Q: What does DFT (r2SCAN) give for ordered Ge₀.₅Si₀.₅O₂ (Fdd2) (+3% uniaxial strain along [001])?
A: The longest Si–neighbour distance in the first coordination sphere is 1.628 Å and the average strain perpendicular to the loading direction is -1.260 %.